Computed values

When the gadolinium rhodium boride GdRh4B4 [P42/nmc, #137] is calculated with phonons alone in PBEsol, with the spins held in order, at 300 K, the phonon-limited mean free path of electrons at 300 K is 2.1 nm and the phonon-limited resistivity at 300 K is 73.85 μΩ cm.